DFT results

## Mo5Al2C3 in R-3m, no. 166
SevenNet-l3i5 (machine-learned potential) results
volume of the conventional unit cell (hexagonal axes): 388.9 Å³
number of formula units Z: 3
volume per atom: 12.96 Å³

## CuTiO2 in R-3m, no. 166
SevenNet-l3i5 (machine-learned potential) results
volume of the conventional unit cell (hexagonal axes, Z = 3): 141.0 Å³
volume per atom: 11.75 Å³

## Li3B7O12 in P-1, no. 2
r2SCAN results
unit cell volume (Z = 2): 412.3 Å³
volume per atom: 9.370 Å³

## KErTe2 in R-3m
PET-OMat-S (machine-learned potential) results
unit-cell volume (hexagonal axes): 427.8 Å³
number of formula units Z: 3
volume per atom: 35.65 Å³

## NaTi2CAs in P4mm
MACE-MPA-0 (machine-learned potential) results
volume of the conventional unit cell: 99.50 Å³
number of formula units Z: 1

## double perovskite LiSr2ReO6 in Fm-3m, no. 225
MACE-MPA-0 (machine-learned potential) results
unit cell volume: 499.8 Å³
number of formula units Z: 4

## Ra2SbI in R-3m
r²SCAN+rVV10 results
unit-cell volume (hexagonal axes, 12 atoms): 591.0 Å³

## trigonal CsNO3
r2SCAN results
volume of the unit cell (45 atoms): 790.2 Å³
volume per atom: 17.56 Å³